{"formula": "NbSe₂Cl₂", "sg": "C2/m", "xc": "r²SCAN+rVV10", "mean electron mass within the layers [mₑ]": 0.70}